Simulation summary

r²SCAN gives Li2PtSi in F-43m an average interband ε_2 from 800 to 2500 nm of 17.5, a spectrally averaged (700–1350 nm) volume-normalised absorption of a small nanosphere in water of 1.5 μm² per μm³ and a spectrally averaged (400–700 nm) volume-normalised absorption of a small nanosphere in water of 50.2 μm² per μm³.